DFT results

When Fe₈WMo₂Ti (P3m1, #156) is calculated with GGA-PBEsol (remark: doubtful: it includes the strain energy of another functional's geometry), the enthalpy of mixing ΔH_mix from the P3m1 end members TiMo₃Fe₈ and TiW₃Fe₈ is -0.274 meV atom⁻¹.